RuZrPb₂O₆ (P4mm, no. 99) by MACE-MPA-0 (machine-learned potential) -> cell volume V (Z = 1) 140.8 Å³, volume per atom 14.08 Å³
Cs₂Ge₂O₃ (Pnma, no. 62) by r2SCAN -> volume of the unit cell (Z = 4) 661.6 Å³